DFT results

We ran N12 on V3WCo4Ge4 [Pm, monoclinic] and found that its conventional cell volume (12 atoms) is 150.9 Å³.
We ran GFN1-xTB (tight binding) on Cu and found that its volume of the conventional unit cell is 55.96 Å³ and its number of atoms in the cell is 4.
We ran MACE-MPA-0 (machine-learned potential) on Cd3HgTe4 [R3m] and found that its unit cell volume (hexagonal axes) is 885.1 Å³, its number of atoms in the cell is 24 and its volume per atom is 36.88 Å³.
When Y5PdIn4 [P4/mmm, tetragonal] is calculated with PET-OMAD-S (machine-learned potential), the volume of the unit cell (10 atoms) is 245.0 Å³ and the volume per atom is 24.50 Å³.
When NdOs2 [P63/mmc, hexagonal] is calculated with DFT-r2SCAN, the cell volume (Z = 4) is 224.8 Å³.
We ran r2SCANh on La7Cu8RhO16 [P-1] and found that its unit cell volume is 1093 Å³, its number of atoms in the cell is 64 and its volume per atom is 17.08 Å³.
When CaAuSi [P-6m2, hexagonal] is calculated with optPBE-vdW, the cell volume V (Z = 1) is 64.29 Å³ and the volume per atom is 21.43 Å³.
We ran rVV10 on TaZr2S5Se [P3m1] and found that its unit cell volume (9 atoms) is 200.5 Å³.
When RbAlMo2O8 [P-3, trigonal] is calculated with DFT-r2SCAN, the unit-cell volume (12 atoms) is 197.9 Å³.
When rock-salt LiCl [Fm-3m] is calculated with DFT-r2SCAN (remark: doubtful), the conventional cell volume is 132.0 Å³, the number of atoms in the cell is 8 and the volume per atom is 16.50 Å³.
We ran PET-OMat-S (machine-learned potential) on Nb3AlC2 [P63/mmc, hexagonal] and found that its cell volume is 164.5 Å³ and its number of atoms in the cell is 12.
When BaIn6Pb2 [P4/mmm, tetragonal] is calculated with optPBE-vdW, the unit cell volume (Z = 1) is 289.6 Å³.
When HfP2S7 [P6222, hexagonal] is calculated with DFT-HSE06, the conventional cell volume (60 atoms) is 4206 Å³.
We ran DFT-PBEsol on RbLiH2Br2Cl2 [P1, triclinic] (remark: doubtful: it relaxed to a cell whose proportions differ from the given one's by over 8%) and found that its conventional cell volume (16 atoms) is 396.4 Å³.
We ran PBE+D3(BJ) on ordered SnS0.5Se1.5 [P3m1, trigonal] and found that its cell volume is 141.6 Å³ and its number of atoms in the cell is 6.
When SrAlVO5 [C2/c, monoclinic] is calculated with DFT-r2SCAN, the unit cell volume (Z = 4) is 392.0 Å³ and the volume per atom is 12.25 Å³.
We ran PET-OMat-S (machine-learned potential) on SnGe2Si [I212121] and found that its conventional cell volume is 412.0 Å³ and its number of atoms in the cell is 16.
When CoPd6PtSi4 [P-62m, hexagonal] is calculated with DFT-r2SCAN, the unit-cell volume is 504.0 Å³ and the number of formula units Z is 3.
We ran DFT-PBEsol on HfTi2CrC4 [C2/m] and found that its cell volume (16 atoms) is 161.3 Å³.
We ran optB88-vdW on YVO4 [I41/amd, tetragonal] and found that its volume of the unit cell is 324.2 Å³ and its number of formula units Z is 4.
We ran DFT-PBE on Ti5MoSnB2 [Pm, monoclinic] and found that its unit cell volume is 132.7 Å³ and its number of formula units Z is 1.
We ran DFT-PBEsol on InGaAl10N10As2 [P1, triclinic] and found that its unit cell volume is 300.8 Å³ and its number of atoms in the cell is 24.
We ran rev-vdW-DF2 on TiMo2PtTe8 [Pmm2, orthorhombic] and found that its unit cell volume is 309.6 Å³ and its number of formula units Z is 1.
When Zr3GeP [Cmcm, orthorhombic] is calculated with PET-OMAD-S (machine-learned potential), the unit cell volume (20 atoms) is 391.1 Å³ and the volume per atom is 19.55 Å³.